{"formula": "CuZn (110)/ZrO2-terminated BaZrO3 (001) stack", "xc": "r2SCAN+rVV10 with HSE06 band edges", "electron Schottky barrier [eV]": 1.67}
{"formula": "Pt (001)/TeO2 (100) stack", "xc": "r2SCAN+rVV10 with HSE06 band edges", "electron Schottky barrier [eV]": 2.21}
{"formula": "NbGe2 on Ga2AsSb(110)", "xc": "r2SCAN with HSE06 band edges", "remark": "this method failed a lab check: a barrier's change between two contacts on one III–V crystal; this method failed a lab check: a barrier's change between two nitrides or other such compounds on Si or Ge", "electron Schottky barrier [eV]": 0.24, "hole Schottky barrier [eV]": 0.17}
{"formula": "Fm-3m TiN (100)/P63/mmc Li3As (0001)", "xc": "r2SCAN+rVV10 with HSE06 band edges", "remark": "this method failed a lab check: a barrier's change between two metals on one substrate", "electron Schottky barrier [eV]": 0.0244, "hole Schottky barrier [eV]": 1.06}
{"formula": "Fm-3m Al (100)/R-3m CuGaO2 (01-12)", "xc": "r2SCAN+rVV10 with HSE06 band edges", "remark": "this method failed a lab check: a barrier's change between two metals on one substrate", "electron Schottky barrier [eV]": 0.608, "hole Schottky barrier [eV]": 1.83}
{"formula": "Ir (001)/Ta2O5 (110) stack", "xc": "r2SCAN+rVV10 with HSE06 band edges", "electron Schottky barrier [eV]": 2.09}
{"formula": "TaIr3 on a GaP (001) substrate", "xc": "r2SCAN with HSE06 band edges", "remark": "this method failed its lab check", "electron Schottky barrier [eV]": 0.87, "hole Schottky barrier [eV]": 1.37}
{"formula": "Mo2S3 on an AlN (10-10) substrate", "xc": "r2SCAN with HSE06 band edges", "remark": "this method failed its lab check", "electron Schottky barrier [eV]": 3.48, "hole Schottky barrier [eV]": 2.12}
{"formula": "Fm-3m Au (110)/Imma NiFe2O4 (100) [spinel (110)]", "xc": "r2SCAN+rVV10 with HSE06 band edges", "remark": "this method failed a lab check: a barrier's change between two metals on one substrate", "electron Schottky barrier [eV]": 1.06, "hole Schottky barrier [eV]": 1.45}
{"formula": "Ti3SiC2 on a Si (110) substrate", "xc": "r2SCAN with HSE06 band edges", "remark": "this method failed its lab check", "electron Schottky barrier [eV]": 0.44, "hole Schottky barrier [eV]": 0.68}
{"formula": "P63/mmc C(0001) on Fddd InOF(100)", "xc": "r2SCAN+rVV10 with HSE06 band edges", "remark": "this method failed a lab check: a barrier's change between two metals on one substrate", "electron Schottky barrier [eV]": 0.09, "hole Schottky barrier [eV]": 3.05}
{"formula": "Cmcm ZrSi2(010) on P21 HfZrO4(001) [ferroelectric hafnia (100)]", "xc": "r2SCAN+rVV10 with HSE06 band edges", "remark": "this method failed a lab check: a barrier's change between two metals on one substrate", "electron Schottky barrier [eV]": 1.14, "hole Schottky barrier [eV]": 4.58}
{"formula": "P63/mmc Ru (10-11)/F-43m BN (110)", "xc": "r2SCAN+rVV10 with HSE06 band edges", "remark": "this method failed a lab check: a barrier's change between two metals on one substrate", "electron Schottky barrier [eV]": 3.12, "hole Schottky barrier [eV]": 2.67}
{"formula": "Im-3m Ra (100)/I-42d SiO2 (100)", "xc": "r2SCAN+rVV10 with HSE06 band edges", "remark": "this method failed a lab check: a barrier's change between two metals on one substrate", "electron Schottky barrier [eV]": 1.18, "hole Schottky barrier [eV]": 6.64}
{"formula": "R-3m Bi (0001)/P4/nmm LaOF (101)", "xc": "r2SCAN+rVV10 with HSE06 band edges", "remark": "this method failed a lab check: a barrier's change between two metals on one substrate", "electron Schottky barrier [eV]": 3.31, "hole Schottky barrier [eV]": 3.09}
{"formula": "Td-MoTe2/single-layer MoSe2 junction", "xc": "r2SCAN+rVV10 with HSE06 band edges", "remark": "this method failed a lab check: a barrier's change between two contacts, against spectra", "electron Schottky barrier [eV]": 0.959, "hole Schottky barrier [eV]": 0.846}
{"formula": "Ba(110) on Sr-ended SrHfO3(010) (orthorhombic perovskite structure)", "xc": "r2SCAN+rVV10 with HSE06 band edges", "electron Schottky barrier [eV]": 1.09}
{"formula": "Im-3m Ta(110) on F-43m BAs(110)", "xc": "r2SCAN+rVV10 with HSE06 band edges", "remark": "this method failed a lab check: a barrier's change between two metals on one substrate", "electron Schottky barrier [eV]": 0.979, "hole Schottky barrier [eV]": 0.775}
{"formula": "MoN on a SiGe (001) substrate", "xc": "r2SCAN with HSE06 band edges", "remark": "this method failed its lab check", "electron Schottky barrier [eV]": 0.78, "hole Schottky barrier [eV]": 0.26}
{"formula": "P-6m2 WN (10-10)/F-43m BAs (110)", "xc": "r2SCAN+rVV10 with HSE06 band edges", "remark": "this method failed a lab check: a barrier's change between two metals on one substrate", "electron Schottky barrier [eV]": 1.54, "hole Schottky barrier [eV]": 0.21}
{"formula": "Y5Sn3 on a diamond (110) substrate", "xc": "r2SCAN with HSE06 band edges", "remark": "this method failed its lab check", "electron Schottky barrier [eV]": 3.98, "hole Schottky barrier [eV]": 1.32}
{"formula": "Pm-3m SrMg(100) on Fm-3m CrN(100)", "xc": "r2SCAN+rVV10 with HSE06 band edges", "remark": "this method failed a lab check: a barrier's change between two metals on one substrate", "electron Schottky barrier [eV]": 0.68, "hole Schottky barrier [eV]": 0.93}
{"formula": "Fm-3m Rh (110)/Pnma YF3 (111)", "xc": "r2SCAN+rVV10 with HSE06 band edges", "remark": "this method failed a lab check: a barrier's change between two metals on one substrate", "electron Schottky barrier [eV]": 4.06, "hole Schottky barrier [eV]": 6.25}
{"formula": "I41/amd MoB(001) on F-43m NdPdBi(100)", "xc": "r2SCAN+rVV10 with HSE06 band edges", "remark": "this method failed a lab check: a barrier's change between two metals on one substrate; 4f levels left out", "electron Schottky barrier [eV]": 0.29, "hole Schottky barrier [eV]": -0.08}